DFT results

| Formula | Space group | Theory | Result |
|---|---|---|---|
| PbBaTe₂ | #166 | GGA-PBEsol | frequency of the lowest Γ-point optical mode (negative values denote imaginary frequencies) 49.14 cm^-1; relative permittivity ε_r (electronic contribution, averaged over directions) 10.43; zero-frequency electronic refractive index (directional average) 3.229 |
| Al₃Ir₂ | #164 | MACE-MPA-0 (machine-learned potential) | frequency of the lowest Γ-point optical mode (negative values denote imaginary frequencies) 127.8 cm^-1 |